First-principles data

We ran DFT (r2SCAN) on La5Ru3Al2 (space group I213) (remark: metallic, and in good metals electrons carry most of the heat) and found that its electronic thermal conductivity LσT at 300 K (Wiedemann–Franz) is 3.7 W/m-K, its B/G is 3.07, its speed of longitudinal sound waves is 3.83 km/s, its transverse speed of sound is 1.82 km/s, its Debye velocity is 2.05 km/s, its TD is 210 K and its minimum phonon thermal conductivity is 0.49 W/m-K. We ran DFT (r2SCAN) on CaSi3 (space group I4/mmm) (remark: metallic, and in good metals electrons carry most of the heat) and found that its electronic thermal conductivity LσT at 300 K (Wiedemann–Franz) is 26 W/m-K, its B/G is 1.25, its speed of longitudinal sound waves is 6.72 km/s, its transverse speed of sound is 4.19 km/s, its Debye velocity is 4.61 km/s, its TD is 519 K and its minimum phonon thermal conductivity is 1.2 W/m-K. We ran DFT (r2SCAN) on DyRhIn₅ (space group P4/mmm, No. 123) (remark: metallic, and in good metals electrons carry most of the heat) and found that its electronic thermal conductivity LσT at 300 K (Wiedemann–Franz) is 52 W/m-K, its B/G is 2.04, its speed of longitudinal sound waves is 3.89 km/s, its transverse speed of sound is 2.12 km/s, its Debye velocity is 2.36 km/s, its TD is 248 K and its minimum phonon thermal conductivity is 0.56 W/m-K. We ran DFT (r2SCAN) on α-Ca (remark: metallic, and in good metals electrons carry most of the heat) and found that its electronic thermal conductivity LσT at 300 K (Wiedemann–Franz) is 120 W/m-K, its B/G is 1.97, its speed of longitudinal sound waves is 4.39 km/s, its transverse speed of sound is 2.41 km/s, its Debye velocity is 2.69 km/s, its TD is 228 K and its minimum phonon thermal conductivity is 0.42 W/m-K. In experiments on it, the longitudinal speed of sound is 4180 m/s (α (Cu type, fcc)), the transverse speed of sound is 2210 m/s (α (Cu type, fcc)) and the Debye temperature is 230 K (fcc). We ran DFT (r2SCAN) on MgRhCuZn (space group Pmmm, No. 47) (remark: metallic, and in good metals electrons carry most of the heat) and found that its carrier thermal conductivity LσT at 300 K calculated with PBEsol is 85 W/m-K, its B/G is 2.21, its speed of longitudinal sound waves is 5.23 km/s, its transverse speed of sound is 2.78 km/s, its Debye velocity is 3.10 km/s, its TD is 386 K and its minimum phonon thermal conductivity is 1.0 W/m-K. When Mg₃HfIr₄ (space group P4/mmm, No. 123) is calculated with DFT (r2SCAN) (remark: metallic, and in good metals electrons carry most of the heat), the electronic thermal conductivity LσT at 300 K (Wiedemann–Franz) is 170 W/m-K, the B/G is 1.94, the speed of longitudinal sound waves is 4.65 km/s, the transverse speed of sound is 2.57 km/s, the Debye velocity is 2.87 km/s, the TD is 344 K and the minimum phonon thermal conductivity is 0.88 W/m-K. We ran DFT (r2SCAN) on ZrAl₂Ge (space group I4/mmm, No. 139) (remark: metallic, and in good metals electrons carry most of the heat) and found that its electronic thermal conductivity LσT at 300 K (Wiedemann–Franz) is 27 W/m-K, its B/G is 1.58, its speed of longitudinal sound waves is 6.33 km/s, its transverse speed of sound is 3.71 km/s, its Debye velocity is 4.11 km/s, its TD is 473 K and its minimum phonon thermal conductivity is 1.1 W/m-K. When Mg2Ni3P (space group R-3m) is calculated with DFT (r2SCAN) (remark: metallic, and in good metals electrons carry most of the heat), the electronic thermal conductivity LσT at 300 K (Wiedemann–Franz) is 46 W/m-K, the B/G is 1.81, the speed of longitudinal sound waves is 6.67 km/s, the transverse speed of sound is 3.76 km/s, the Debye velocity is 4.18 km/s, the TD is 535 K and the minimum phonon thermal conductivity is 1.5 W/m-K. When TiNiCuAl (space group F4̄3m, No. 216) is calculated with DFT (r2SCAN) (remark: metallic, and in good metals electrons carry most of the heat), the electronic thermal conductivity LσT at 300 K (Wiedemann–Franz) is 22 W/m-K, the B/G is 2.32, the speed of longitudinal sound waves is 6.42 km/s, the transverse speed of sound is 3.36 km/s, the Debye velocity is 3.75 km/s, the TD is 477 K and the minimum phonon thermal conductivity is 1.3 W/m-K. When Sc₅P₄S (space group I4/m, No. 87) is calculated with DFT (r2SCAN) (remark: metallic, and in good metals electrons carry most of the heat), the electronic thermal conductivity LσT at 300 K (Wiedemann–Franz) is 52 W/m-K, the B/G is 1.40, the speed of longitudinal sound waves is 7.71 km/s, the transverse speed of sound is 4.66 km/s, the Debye velocity is 5.15 km/s, the TD is 579 K and the minimum phonon thermal conductivity is 1.4 W/m-K. We ran r²SCAN+rVV10 on Y₃SiTe₂ (space group Immm, No. 71) (remark: metallic, and in good metals electrons carry most of the heat) and found that its electronic part of the thermal conductivity (WF law, r2SCAN, 300 K) is 29 W/m-K, its B/G is 1.59, its speed of longitudinal sound waves is 4.75 km/s, its transverse speed of sound is 2.78 km/s, its Debye velocity is 3.08 km/s, its TD is 303 K and its minimum phonon thermal conductivity is 0.63 W/m-K. When Zr₄AlC₂Sb (space group P6̄m2, No. 187) is calculated with DFT (r2SCAN) (remark: metallic, and in good metals electrons carry most of the heat), the carrier thermal conductivity LσT at 300 K calculated with PBEsol is 26 W/m-K, the B/G is 1.65, the speed of longitudinal sound waves is 6.21 km/s, the transverse speed of sound is 3.60 km/s, the Debye velocity is 3.99 km/s, the TD is 456 K and the minimum phonon thermal conductivity is 1.1 W/m-K. We ran DFT (r2SCAN) on Ti₄AlSnC₂ (space group P6̄m2, No. 187) (remark: metallic, and in good metals electrons carry most of the heat) and found that its electronic thermal conductivity LσT at 300 K (Wiedemann–Franz) is 48 W/m-K, its B/G is 1.30, its speed of longitudinal sound waves is 7.55 km/s, its transverse speed of sound is 4.66 km/s, its Debye velocity is 5.14 km/s, its TD is 629 K and its minimum phonon thermal conductivity is 1.6 W/m-K. When Ti₃ZnAl₂ (space group P4/mmm, No. 123) is calculated with DFT (r2SCAN) (remark: metallic, and in good metals electrons carry most of the heat), the carrier thermal conductivity LσT at 300 K calculated with PBEsol is 29 W/m-K, the B/G is 1.55, the speed of longitudinal sound waves is 6.92 km/s, the transverse speed of sound is 4.08 km/s, the Debye velocity is 4.52 km/s, the TD is 535 K and the minimum phonon thermal conductivity is 1.3 W/m-K. When SmRhBi (space group Pnma, No. 62) is calculated with DFT (r2SCAN) (remark: metallic, and in good metals electrons carry most of the heat), the electronic thermal conductivity LσT at 300 K (Wiedemann–Franz) is 11 W/m-K, the B/G is 3.10, the speed of longitudinal sound waves is 3.65 km/s, the transverse speed of sound is 1.73 km/s, the Debye velocity is 1.95 km/s, the TD is 204 K and the minimum phonon thermal conductivity is 0.49 W/m-K. When VRh₂Pd (space group P4/mmm, No. 123) is calculated with DFT (r2SCAN) (remark: metallic, and in good metals electrons carry most of the heat), the electronic thermal conductivity LσT at 300 K (Wiedemann–Franz) is 28 W/m-K, the B/G is 1.86, the speed of longitudinal sound waves is 6.10 km/s, the transverse speed of sound is 3.41 km/s, the Debye velocity is 3.80 km/s, the TD is 472 K and the minimum phonon thermal conductivity is 1.3 W/m-K. We ran DFT (r2SCAN) on ZrGe₂ (space group Cmcm, No. 63) (evaluated at temperature T = 300 K) (remark: metallic, and in good metals electrons carry most of the heat; the lattice part leaves out scattering by electrons, so may be too high) and found that its electronic thermal conductivity LσT at 300 K (Wiedemann–Franz) is 27 W/m-K, its phonon thermal conductivity is 14 W/m-K, its monoisotopic lattice thermal conductivity is 16 W/m-K, its lattice thermal conductivity at a grain size of 100 nm is 10 W/m-K, its lattice contribution to the thermal diffusivity is 6.6 mm²/s, its CV/V is 2.14 MJ/(m³ K) and its heat-capacity-weighted anharmonic linewidth-to-frequency ratio in percent is 0.58. We ran DFT (r2SCAN) on LaY₂Ni₄Al₂ (space group C2/m, No. 12) (remark: metallic, and in good metals electrons carry most of the heat) and found that its electronic thermal conductivity LσT at 300 K (Wiedemann–Franz) is 15 W/m-K, its B/G is 2.88, its speed of longitudinal sound waves is 4.82 km/s, its transverse speed of sound is 2.35 km/s, its Debye velocity is 2.64 km/s, its TD is 297 K and its minimum phonon thermal conductivity is 0.75 W/m-K. When B11 TiAg (evaluated at temperature T = 300 K) is calculated with DFT (r2SCAN) (remark: metallic, and in good metals electrons carry most of the heat; the lattice part leaves out scattering by electrons, so may be too high), the electronic thermal conductivity LσT at 300 K (Wiedemann–Franz) is 71 W/m-K, the a-axis lattice thermal conductivity is 11 W/m-K, the LTC along the b-axis is 11 W/m-K and the c-axis phonon thermal conductivity kph is 3.1 W/m-K. We ran DFT (r2SCAN) on Zr₅Te₄ (space group I4/m, No. 87) (evaluated at temperature T = 300 K) (remark: metallic, and in good metals electrons carry most of the heat; the lattice part leaves out scattering by electrons, so may be too high) and found that its electronic thermal conductivity LσT at 300 K (Wiedemann–Franz) is 8.9 W/m-K, its a-axis lattice thermal conductivity is 4.1 W/m-K, its LTC along the b-axis is 4.1 W/m-K and its c-axis phonon thermal conductivity kph is 6.8 W/m-K. When Ca₂Ir₃Al₉ (space group Cmcm, No. 63) is calculated with DFT (r2SCAN) (remark: metallic, and in good metals electrons carry most of the heat), the electronic thermal conductivity LσT at 300 K (Wiedemann–Franz) is 21 W/m-K, the B/G is 1.69, the speed of longitudinal sound waves is 5.83 km/s, the transverse speed of sound is 3.35 km/s, the Debye velocity is 3.72 km/s, the TD is 433 K and the minimum phonon thermal conductivity is 1.1 W/m-K. When DyPd₂Si₂ (space group I4/mmm, No. 139) is calculated with DFT (r2SCAN) (remark: metallic, and in good metals electrons carry most of the heat), the electronic thermal conductivity LσT at 300 K (Wiedemann–Franz) is 51 W/m-K, the B/G is 2.43, the speed of longitudinal sound waves is 5.12 km/s, the transverse speed of sound is 2.64 km/s, the Debye velocity is 2.96 km/s, the TD is 343 K and the minimum phonon thermal conductivity is 0.88 W/m-K. We ran DFT (r2SCAN) on YTiRu2 (space group P4/mmm) (remark: metallic, and in good metals electrons carry most of the heat) and found that its electronic thermal conductivity LσT at 300 K (Wiedemann–Franz) is 130 W/m-K, its B/G is 2.42, its speed of longitudinal sound waves is 5.49 km/s, its transverse speed of sound is 2.83 km/s, its Debye velocity is 3.17 km/s, its TD is 368 K and its minimum phonon thermal conductivity is 0.94 W/m-K. We ran DFT (r2SCAN) on Sc₂AsSe (space group P6₃/mmc, No. 194) (remark: metallic, and in good metals electrons carry most of the heat) and found that its electronic thermal conductivity LσT at 300 K (Wiedemann–Franz) is 28 W/m-K, its B/G is 1.51, its speed of longitudinal sound waves is 5.85 km/s, its transverse speed of sound is 3.47 km/s, its Debye velocity is 3.84 km/s, its TD is 417 K and its minimum phonon thermal conductivity is 0.95 W/m-K.